| Formula | Space group | Theory | Longitudinal acoustic velocity (polycrystalline average) [km s⁻¹] | Speed of sound (shear waves, polycrystal) [km s⁻¹] | Debye temperature from elastic wave velocities [K] |
|---|---|---|---|---|---|
| cubic InOsMoLi | F-43m, #216 | PET-MAD-S 1.6 (machine-learned potential) | 4.489 | 1.941 | 262.9 |
| Fe3AlSn2 | P6/mmm | PBEsol | 5.516 | 3.059 | 400.6 |